Ti₃Ru₃IrRh₂Al₃ (space group Imm2, #44) / LDA (remark: doubtful: it includes the strain energy of another functional's geometry) / ΔE_mix vs. F4̄3m TiRuRhAl and F4̄3m TiRuIrAl 0.463 meV per atom